Simulation summary

At the r2SCAN level, Eu4PdPt3 (Pmm2, orthorhombic) shows a states at the Fermi level per eV per atom of its element (Eu 5d) of 0.13, a states at the Fermi level per eV per atom of its element (Eu 4f) of 2.08, a states at the Fermi level per eV per atom of its element (Pd 4d) of 0.10 and a states at the Fermi level per eV per atom of its element (Pt 5d) of 0.14. According to r2SCAN, CaMgRh2Ge2 (P4mm, tetragonal) has a states at the Fermi level per eV per atom of its element (Ca 3d) of 0.41, a states at the Fermi level per eV per atom of its element (Rh 4d) of 0.36, a states at the Fermi level per eV per atom of its element (Ge 4s) of 0.065 and a states at the Fermi level per eV per atom of its element (Ge 4p) of 0.39. At the r2SCAN level, PtGaCrO6 (P42nm, tetragonal) shows a states at the Fermi level per eV per atom of its element (Pt 5d) of 0.098, a states at the Fermi level per eV per atom of its element (Ga 4s) of 0.002, a states at the Fermi level per eV per atom of its element (Ga 4p) of 0.003, a states at the Fermi level per eV per atom of its element (Cr 3d) of 0.21 and a states at the Fermi level per eV per atom of its element (O 2p) of 0.062. According to r2SCAN, Zr2Al5Si (Pbam, orthorhombic) has a states at the Fermi level per eV per atom of its element (Zr 4d) of 0.84, a states at the Fermi level per eV per atom of its element (Al 3p) of 0.26 and a states at the Fermi level per eV per atom of its element (Si 3p) of 0.25. According to r2SCAN, Ta2Nb5Ga (I4/mmm) has a states at the Fermi level per eV per atom of its element (Ta 5d) of 0.97, a states at the Fermi level per eV per atom of its element (Nb 4d) of 1.19, a states at the Fermi level per eV per atom of its element (Ga 4s) of 0.094 and a states at the Fermi level per eV per atom of its element (Ga 4p) of 0.39. According to r2SCAN, ordered Ba0.25Sr0.25Ca0.5Ag (R-3m, rhombohedral) has a states at the Fermi level per eV per atom of its element (Ba 5d) of 1.54, a states at the Fermi level per eV per atom of its element (Sr 4d) of 1.10, a states at the Fermi level per eV per atom of its element (Ca 3d) of 0.65 and a states at the Fermi level per eV per atom of its element (Ag 4d) of 0.035. According to r2SCAN, Sr2CaPdPt6B2 (R-3m, rhombohedral) has a states at the Fermi level per eV per atom of its element (Sr 4d) of 0.18, a states at the Fermi level per eV per atom of its element (Ca 3d) of 0.064, a states at the Fermi level per eV per atom of its element (Pd 4d) of 0.14, a states at the Fermi level per eV per atom of its element (Pt 5d) of 0.11 and a states at the Fermi level per eV per atom of its element (B 2p) of 0.16. At the r2SCAN level, Ca3LaAl8 (R3m, rhombohedral) shows a states at the Fermi level per eV per atom of its element (Ca 3d) of 0.37, a states at the Fermi level per eV per atom of its element (La 5d) of 0.70, a states at the Fermi level per eV per atom of its element (La 4f) of 0.073 and a states at the Fermi level per eV per atom of its element (Al 3p) of 0.30. According to r2SCAN+rVV10, Sr3La3YTe8 (R-3m, rhombohedral) has a states at the Fermi level per eV per atom of its element (Sr 4d) of 0.33, a states at the Fermi level per eV per atom of its element (La 5d) of 0.98, a states at the Fermi level per eV per atom of its element (La 4f) of 0.12, a states at the Fermi level per eV per atom of its element (Y 4d) of 0.38, a states at the Fermi level per eV per atom of its element (Te 5s) of 0.002 and a states at the Fermi level per eV per atom of its element (Te 5p) of 0.047. At the r2SCAN level, FeCoSb6 (C2/m, monoclinic) shows a states at the Fermi level per eV per atom of its element (Fe 3d) of 0.19, a states at the Fermi level per eV per atom of its element (Co 3d) of 0.035, a states at the Fermi level per eV per atom of its element (Sb 5s) of 0.002 and a states at the Fermi level per eV per atom of its element (Sb 5p) of 0.026. At the r2SCAN level, Pd2BiSb (Pbcm, orthorhombic) shows a states at the Fermi level per eV per atom of its element (Pd 4d) of 0.25, a states at the Fermi level per eV per atom of its element (Bi 6s) of 0.068, a states at the Fermi level per eV per atom of its element (Bi 6p) of 0.45, a states at the Fermi level per eV per atom of its element (Sb 5s) of 0.086 and a states at the Fermi level per eV per atom of its element (Sb 5p) of 0.51. According to r2SCAN, Ta2VRu5 (Pbam, orthorhombic) has a states at the Fermi level per eV per atom of its element (Ta 5d) of 0.17, a states at the Fermi level per eV per atom of its element (V 3d) of 0.32 and a states at the Fermi level per eV per atom of its element (Ru 4d) of 0.36.